Simulation summary

Task: estimate the the study of adsorption in BEEF-vdW (on RPBE's structures) result for the (101) face of orthorhombic Pu$_2$Al$_3$Si$_4$ (plutonium aluminum silicide) (space group No. 64).
Answer: BEEF-vdW ensemble uncertainty in the H adsorption energy 0.12 eV, BEEF-vdW ensemble uncertainty in the S adsorption energy 0.14 eV and BEEF-vdW error estimate for the adsorption energy of hydrogen relative to that of sulfur 0.10 eV